Computed values

[PET-MAD-S 1.6+D3(BJ) (machine-learned potential)] ordered Hf0.5Zr0.5Se2 in P2/m, monoclinic: cell volume V (6 atoms) = 153.8 Å³
[DFT (PBEsol)] Bi2Sb2Se3Te3 in Imm2, orthorhombic: cell volume V = 571.9 Å³, number of formula units Z = 2, volume per atom = 28.60 Å³
[r2SCAN+rVV10] C6H8N2O2 in P21/c, monoclinic: cell volume V = 298.8 Å³, number of formula units Z = 2
[HISS] AgLa2Y in I-4m2: cell volume V (8 atoms) = 252.1 Å³
[r2SCAN meta-GGA] KCs5AsI3 in P4/nmm, tetragonal: cell volume V = 3635 Å³, number of atoms in the cell = 80
[r2SCAN meta-GGA] MoNi3 in Pm-3n: cell volume V (Z = 2) = 93.99 Å³
[vdW-DF-C09] Hg3STe2 in Cmc21, orthorhombic: cell volume V = 759.3 Å³, number of formula units Z = 4
[r2SCAN meta-GGA] ZrZn2GeN4 in Pc, monoclinic: cell volume V = 379.2 Å³, number of formula units Z = 4, volume per atom = 11.85 Å³
[r2SCAN meta-GGA] Ag2Sb2SeS5 in Cm, monoclinic: cell volume V = 453.2 Å³, number of atoms in the cell = 20, volume per atom = 22.66 Å³
[r2SCAN meta-GGA] Os2BaO6 in Fm-3m, cubic: cell volume V = 471.2 Å³, number of atoms in the cell = 36
[EAM (force field)] AlCuAg2 in P4/mmm, tetragonal: cell volume V = 63.19 Å³, number of atoms in the cell = 4
[r2SCAN+rVV10] PrC12Br2 in C2/m: cell volume V = 851.4 Å³, number of formula units Z = 4, volume per atom = 14.19 Å³
[r2SCAN meta-GGA] AcAgO2 in R-3m: cell volume V (hexagonal axes, 12 atoms) = 254.6 Å³
[r2SCAN+rVV10] orthorhombic perovskite samarium orthoferrite: cell volume V = 230.6 Å³, number of formula units Z = 4
[MS-PBEl] RuRh6Cr in P4/mmm, tetragonal (remark: doubtful): cell volume V (Z = 1) = 108.4 Å³
[DFT (PBE)] simple cubic antimony: cell volume V = 30.59 Å³, number of atoms in the cell = 1
[SevenNet-0 (machine-learned potential)] La2Ba2O2Se3 in C2/m, monoclinic: cell volume V (18 atoms) = 514.7 Å³, volume per atom = 28.59 Å³
[r2SCAN meta-GGA] KSbO3-type Ru3Bi3O11: cell volume V = 807.2 Å³, number of formula units Z = 4
[PET-OMat-S (machine-learned potential)] PbSi5C6 in P-4m2: cell volume V (Z = 1) = 139.2 Å³, volume per atom = 11.60 Å³
[r2SCAN meta-GGA] Cd2Ir in Fm-3m, cubic: cell volume V (Z = 4) = 254.7 Å³
[rev-vdW-DF2] yttrium tritelluride in Cmcm, orthorhombic: cell volume V (Z = 4) = 479.0 Å³, volume per atom = 29.94 Å³
[DFT (PBEsol)] Ge in P63/mmc: cell volume V (4 atoms) = 74.13 Å³, volume per atom = 18.53 Å³
[DFT (PBE)] CsCl-type CuSc: cell volume V = 34.59 Å³, number of atoms in the cell = 2
[r2SCAN+rVV10] Cr2CoCuTe6 in R3m, rhombohedral: cell volume V (hexagonal axes) = 5772 Å³, number of atoms in the cell = 240